Pb3Fe2(PO4)4 (P21/c) was studied in HSE06, where its theoretical E$_{g}$^dir equals 3.62 eV and its theoretical band-gap energy (incl. SOC) equals 3.56 eV.
Cs$_{2}$CdBrCl$_{3}$ (Immm) was studied in HSE06, where its theoretical E$_{g}$^dir equals 4.74 eV and its theoretical band-gap energy (incl. SOC) equals 4.02 eV.
Ba4Ge3S9Cl2 (P63) (on the r2SCAN+rVV10 structure) was studied in CAM-B3LYP, where its theoretical E$_{g}$^dir equals 6.63 eV. Experimentally, Ba4Ge3S9Cl2 (P63) has a band gap of 2.91 eV (hexagonal).
thallium indium plutonium sulfide (Tl$_{2}$InPuS$_{4}$) (P2/m) was studied in HSE06, where its theoretical E$_{g}$^dir equals 0.92 eV.